Task: estimate the r2SCAN+rVV10 result for CsHf2Te3Se (P21/m).
Answer: net moment per formula unit 0.00 μB

Task: estimate the r2SCAN+rVV10 result for Rb<sub>2</sub>CuPd<sub>2</sub>S<sub>4</sub> (Fmmm).
Answer: magnetic moment 0.00 μB/formula unit